Mg3CdSe4 (P-4m2); PBE0-1/3; unit cell volume: 214.4 Å³; number of formula units Z: 1
Cu4InAu3Sn4 (I-42m); SevenNet-0 (machine-learned potential); unit cell volume: 490.5 Å³; number of atoms in the cell: 24; volume per atom: 20.44 Å³